Simulation summary

Crystal; Space group; Method; Electronic heat capacity coefficient γ [mJ/(mol K²)]
NiCu; I4₁/amd, No. 141; PBEsol+DMFT; 8.006